r2SCAN+rVV10 predicts that Ag4Te3Se2 (C2/m) has a field gradient Vzz (Se) of 29.9 ×10²¹ V/m² and a field gradient's asymmetry (Se) of 0.04.
r2SCAN gives Y4NSeS2 (P2/m) an interband ε2 (0.5 eV) of 33, an interband ε2 (0.75 eV) of 29, an interband ε2 (1 eV) of 20, an interband ε2 (1.25 eV) of 16, an interband ε2 (1.5 eV) of 13 and an interband ε2 (2 eV) of 6.9.
r2SCAN+rVV10 gives Pt2Ir3P2 (Pmmn) a formation energy of -0.40 eV/atom.
r2SCAN gives Ga7InMg3 (Cmcm) a states at the Fermi level per eV per atom of its element (In 5s) of 0.10, a states at the Fermi level per eV per atom of its element (In 5p) of 0.37, a states at the Fermi level per eV per atom of its element (Ga 4s) of 0.073 and a states at the Fermi level per eV per atom of its element (Ga 4p) of 0.25.
r2SCAN+rVV10 gives Fm-3m YH2(111) on R-3c Al2O3(0001) (remark: this method failed a lab check: work of separation) a work of separation of 1.01 J/m².
r2SCAN+rVV10 gives Rh2Ba2Sb (C2/c) (remark: metallic, and in good metals electrons carry most of the heat) a bulk over shear modulus of 2.76, a longitudinal sound speed of 3.50 km/s, a transverse sound speed of 1.73 km/s, a mean sound speed of 1.94 km/s, a Debye temperature of 195 K and a minimum lattice thermal conductivity of 0.44 W/(m K).
HSE06 gives In2CO (I-42d) a theoretical smallest direct gap of 0.799 eV.
r2SCAN+D3(BJ) gives Ti2Pt3S4Se6 (P3m1) (remark: doubtful: it includes the strain energy of another functional's geometry) a formation energy of -0.84 eV/atom.